Calculated properties

We ran DFT (r2SCAN) on Au/InP junction, Au(001) on InP(001), with Be_In at the interface (0.72×10¹⁴ cm⁻²) (remark: an idealized interface; this method failed its lab check on Si and Ge) and found that its electron Schottky barrier height shift, doped minus undoped is 0.26 eV. We ran r2SCAN with HSE06 band edges on interstitial H in Ag2CdO4 [I41/a] (in equilibrium with the phases into which the crystal would decompose) (remark: further charges may be stable) and found that its E$_{form}$ (E$_{F}$ at midgap) is 0.29 eV. When O$_{9}$Sr$_{2}$V$_{3}$ [#9] is calculated with r2SCAN+U+rVV10, the shear modulus of elasticity is 37 GPa and the Young's modulus E is 99 GPa. When AuMg$_{4}$Tl [#97] is calculated with r2SCAN+rVV10, the heat of formation is -0.15 eV atom⁻¹. When F$_{2}$I$_{2}$PbRb$_{2}$ [#139] is calculated with r2SCAN shifted to the HSE06 gap with spin–orbit coupling, the long-wavelength limit of the optical refractive index n$_{∞}$ is 1.94, the ε$_{∞}$ is 3.76, the 589 nm refractive index is 2.04, the zero-frequency electronic birefringence Δn(0) is 0.357, the birefringence at a wavelength of 589 nm is 0.474 and the V$_{d}$ is 11. When Ac2ScAlO6 [C2/m] is calculated with DFT (r2SCAN), the calculated density is 8.20 g cm⁻³, the formation energy with respect to competing phases is 3 meV atom⁻¹ and the cohesive energy E$_{c}$ is 6.88 eV atom⁻¹. When C8H12ClCu [P-1] is calculated with r2SCAN+rVV10, the C45 is -0.9 GPa, the C46 is -0.5 GPa and the C56 is -1.5 GPa. We ran DFT (r2SCAN) on Al$_{3}$AuHf$_{3}$NiRh [#174] and found that its bulk elastic modulus is 159 GPa. We ran r2SCAN+rVV10 on Y4BiTeSe2 [P2/m] and found that its imaginary part of the dielectric constant due to interband transitions at 0.5 eV is 45, its imaginary part of the dielectric constant due to interband transitions at 0.75 eV is 20, its imaginary part of the dielectric constant due to interband transitions at 1 eV is 7.8, its imaginary part of the dielectric constant due to interband transitions at 1.25 eV is 17, its imaginary part of the dielectric constant due to interband transitions at 1.5 eV is 12 and its imaginary part of the dielectric constant due to interband transitions at 2 eV is 6.8. We ran r2SCAN+rVV10 on AlFe$_{2}$Sb [#164] and found that its heat of formation is -0.14 eV atom⁻¹. When Cr4GeTe8 [F-43m] (at 600 K) is calculated with r2SCAN+rVV10, the frequency below which phonons contribute 50% of κ$_{L}$ is 31 1/cm and the frequency below which phonons contribute 90% of κ$_{L}$ is 65 1/cm. When Al$_{3}$Ir$_{2}$Y$_{2}$ [#12] is calculated with DFT (r2SCAN), the electric field gradient (EFG) V$_{zz}$ at yttrium nuclei is -10.4 ×10²¹ V/m² and the EFG asymmetry parameter η at the Y site is 0.30.